{"formula": "Al1 Y1 Zn4", "sg": "P6/mmm", "xc": "AM05", "unit cell volume (Z = 1) [Å³]": 102.0}
{"formula": "L12 Ni3Sn", "sg": "Pm-3m", "xc": "HSE", "unit cell volume (4 atoms) [Å³]": 50.00}
{"formula": "Ge1 Ti1", "sg": "Fm-3m", "xc": "GGA-PBE", "unit cell volume [Å³]": 140.2, "number of atoms in the cell": 8, "volume per atom [Å³]": 17.52}
{"formula": "Ga2Al3AsSb4", "sg": "Imm2", "xc": "PBE+D3", "unit cell volume [Å³]": 568.0, "number of formula units Z": 2, "volume per atom [Å³]": 28.40}
{"formula": "rock-salt vanadium monoxide", "xc": "r²SCAN", "unit cell volume (8 atoms) [Å³]": 77.76, "volume per atom [Å³]": 9.720}
{"formula": "Cu1 Ge2 Nd1 Rh1", "sg": "Cmme", "xc": "r²SCAN", "unit cell volume (20 atoms) [Å³]": 356.4, "volume per atom [Å³]": 17.82}
{"formula": "Cd3 S5 Se1 Zn3", "sg": "P3m1", "xc": "Stillinger-Weber (force field)", "unit cell volume [Å³]": 272.2, "number of atoms in the cell": 12}
{"formula": "F4 O2 Rb2 W1", "sg": "P-1", "xc": "r²SCAN", "unit cell volume (Z = 2) [Å³]": 302.0}
{"formula": "double perovskite Sm2CoMnO6", "xc": "r²SCAN+U", "unit cell volume [Å³]": 227.4, "number of atoms in the cell": 20}
{"formula": "Hf1 N2 W1", "sg": "P-6m2", "xc": "PET-MAD-S 1.6 (machine-learned potential)", "unit cell volume [Å³]": 50.06, "number of atoms in the cell": 4, "volume per atom [Å³]": 12.52}
{"formula": "Cl6 Li1 Re1", "sg": "C2/m", "xc": "DFT-LDA", "unit cell volume [Å³]": 328.3, "number of formula units Z": 2}
{"formula": "In1 Sb1 Te1 Zn1", "sg": "R3m", "xc": "optPBE-vdW", "unit cell volume (hexagonal axes) [Å³]": 404.4, "number of atoms in the cell": 12}